Calculated properties

r²SCAN run on Pd4InPbBi2 (Cm) finished: hyperbolic window width ΔE = 0.00 eV, metric chroma (C*) = 3, lightness index L* = 84, colour coordinate a* = 0.00, CIE b* = 3, minimum plasma energy over polarizations = 3.47 eV
r2SCAN+rVV10 run on ThTe2Se (Cmcm) finished: hyperbolic window width ΔE = 0.96 eV, metric chroma (C*) = 5, lightness index L* = 71, colour coordinate a* = 0.00, CIE b* = 5, minimum plasma energy over polarizations = 0.45 eV
r²SCAN run on PdHg4 (Im-3m) finished: hyperbolic window width ΔE = 0.00 eV, metric chroma (C*) = 12, lightness index L* = 83, colour coordinate a* = 3, CIE b* = 12, minimum plasma energy over polarizations = 4.11 eV
r²SCAN run on Li7Zn5Ge3 (P3m1) finished: hyperbolic window width ΔE = 0.00 eV, metric chroma (C*) = 2, lightness index L* = 78, colour coordinate a* = 2, CIE b* = 0.00, minimum plasma energy over polarizations = 2.81 eV
r²SCAN run on YTe2 (P4/nmm) finished: hyperbolic window width ΔE = 1.21 eV, metric chroma (C*) = 14, lightness index L* = 59, colour coordinate a* = 7, CIE b* = -12, minimum plasma energy over polarizations = 0.25 eV
r2SCAN+rVV10 run on Hg9O2 (C2/m) finished: hyperbolic window width ΔE = 0.00 eV, metric chroma (C*) = 5, lightness index L* = 82, colour coordinate a* = 2, CIE b* = 4, minimum plasma energy over polarizations = 1.69 eV
r²SCAN run on CrB-type ScSi finished: hyperbolic window width ΔE = 0.42 eV, metric chroma (C*) = 4, lightness index L* = 71, colour coordinate a* = 0.00, CIE b* = -4, minimum plasma energy over polarizations = 2.37 eV
r²SCAN run on SrRhGe3 (I4mm) finished: hyperbolic window width ΔE = 0.00 eV, metric chroma (C*) = 13, lightness index L* = 75, colour coordinate a* = 12, CIE b* = 4, minimum plasma energy over polarizations = 4.00 eV